Calculated properties

tetragonal Cs4TlCl6 (P4/mnc, No. 128); hybrid DFT (HSE06); calculated band gap 0.90 eV
TmTh2Pt2AgSn3 (Amm2); hybrid DFT (HSE06) (remark: 4f levels left out); calculated band gap 0.00 eV